DFT results

HfTiMn2 (P4/mmm) by r2SCAN => reflectance (450 nm) 39 %, reflectance (550 nm) 39 %, reflectance (633 nm) 42 %, reflectance (650 nm) 43 %
Ag2Au (Cmcm) by r2SCAN => reflectance (450 nm) 53 %, reflectance (550 nm) 87 %, reflectance (633 nm) 89 %, reflectance (650 nm) 90 %
Au1 Mg6 Zn5 (P2/m) by r2SCAN => reflectance (450 nm) 74 %, reflectance (550 nm) 89 %, reflectance (633 nm) 91 %, reflectance (650 nm) 91 %
In1 Mg1 Pd1 Sn1 (P3m1) by r2SCAN => reflectance (450 nm) 67 %, reflectance (550 nm) 70 %, reflectance (633 nm) 67 %, reflectance (650 nm) 66 %
Hf2 Pd4 Si4 Zr1 (Immm) by r2SCAN => reflectance (450 nm) 49 %, reflectance (550 nm) 46 %, reflectance (633 nm) 50 %, reflectance (650 nm) 51 %
C12 La21 Mn8 Sb7 (Fm3̄m) by r2SCAN => reflectance (450 nm) 37 %, reflectance (550 nm) 40 %, reflectance (633 nm) 38 %, reflectance (650 nm) 39 %
Pt2 Ru1 Sc4 (R3̄m) by r2SCAN => reflectance (450 nm) 42 %, reflectance (550 nm) 47 %, reflectance (633 nm) 55 %, reflectance (650 nm) 57 %
Ag1 Au1 Ca4 N1 (Cmcm) by r2SCAN => reflectance (450 nm) 22 %, reflectance (550 nm) 55 %, reflectance (633 nm) 34 %, reflectance (650 nm) 40 %
Co1 Pt3 (Cmmm) by r2SCAN => reflectance (450 nm) 65 %, reflectance (550 nm) 70 %, reflectance (633 nm) 71 %, reflectance (650 nm) 72 %
Ca5Zn4Ga (P4/mmm) by r2SCAN => reflectance (450 nm) 58 %, reflectance (550 nm) 55 %, reflectance (633 nm) 49 %, reflectance (650 nm) 51 %
Sc1 Zn1 Zr2 (P4mm) by r2SCAN => reflectance (450 nm) 51 %, reflectance (550 nm) 51 %, reflectance (633 nm) 56 %, reflectance (650 nm) 56 %
V3WCr2 (P4/mmm) by r2SCAN => reflectance (450 nm) 57 %, reflectance (550 nm) 58 %, reflectance (633 nm) 57 %, reflectance (650 nm) 57 %
Cu1 Pd1 Y1 (P6̄m2) by r2SCAN => reflectance (450 nm) 52 %, reflectance (550 nm) 51 %, reflectance (633 nm) 44 %, reflectance (650 nm) 44 %
Fe2 Hf1 Si2 (I4/mmm) by r2SCAN => reflectance (450 nm) 47 %, reflectance (550 nm) 57 %, reflectance (633 nm) 56 %, reflectance (650 nm) 55 %
CaLaNi4Ge2 (P-6m2) by r2SCAN => reflectance (450 nm) 43 %, reflectance (550 nm) 47 %, reflectance (633 nm) 48 %, reflectance (650 nm) 50 %
Ga2 Ni2 Y1 (I4/mmm) by r2SCAN => reflectance (450 nm) 42 %, reflectance (550 nm) 51 %, reflectance (633 nm) 57 %, reflectance (650 nm) 58 %